monoclinic CuMnO4H2 [Cm] by r²SCAN+rVV10 → density 4.38 g/cm3, energy above the convex hull of competing phases 14 meV per atom, energy of cohesion 4.32 eV atom⁻¹
tetragonal VNbNa2N4 [P4mm] by r²SCAN → density 3.68 g/cm3, energy of cohesion 4.96 eV atom⁻¹
orthorhombic NaGeBr3 [Cmcm] by r²SCAN+rVV10 → density 4.13 g/cm3, energy above the convex hull of competing phases 27 meV per atom, energy of cohesion 2.96 eV atom⁻¹
orthorhombic SnInCl3 [Cmcm] by r²SCAN+rVV10 → density 3.91 g/cm3, energy above the convex hull of competing phases 75 meV per atom, energy of cohesion 3.10 eV atom⁻¹
monoclinic Fe2Sr2LiN3 [C2/c] by PBE → density 4.60 g/cm3, energy above the convex hull of competing phases -58 meV per atom, energy of cohesion 4.39 eV atom⁻¹
brownmillerite-type Co2Sr2O5 [Ima2] by r²SCAN+U+rVV10 → density 5.32 g/cm3, energy above the convex hull of competing phases 36 meV per atom, DOS at the Fermi level 0.31 per eV per atom
Li6AlSi [R-3m] by PBE → density 1.30 g/cm3, energy of cohesion 2.40 eV atom⁻¹, DOS at the Fermi level 0.24 per eV per atom
CsBaSF [P4/nmm] by r²SCAN → density 4.33 g/cm3, energy above the convex hull of competing phases 39 meV per atom, energy of cohesion 4.24 eV atom⁻¹
orthorhombic Ru2CoDyB2 [Cmmm] by r²SCAN → density 9.94 g/cm3, energy above the convex hull of competing phases 20 meV per atom, DOS at the Fermi level 0.38 per eV per atom
cubic InLu [Pm-3m] by r²SCAN → density 9.73 g/cm3, energy above the convex hull of competing phases 22 meV per atom, energy of cohesion 3.84 eV atom⁻¹, DOS at the Fermi level 0.53 per eV per atom
triclinic CaLiC2N [P1] by r²SCAN → density 2.26 g/cm3, energy of cohesion 5.21 eV atom⁻¹
monoclinic Fe2P2O7 (iron(II) diphosphate) [C2/c] by r²SCAN+U → density 2.49 g/cm3, energy above the convex hull of competing phases 74 meV per atom